Calculated properties

formula  space group  theory  unit cell volume [Å³]  number of formula units Z
triclinic NbAgCs2Te4  P-1, #2  r2SCAN+rVV10  630.6  2
tetragonal V3Li2O5  P4_1, #76  r2SCAN+U  364.4  4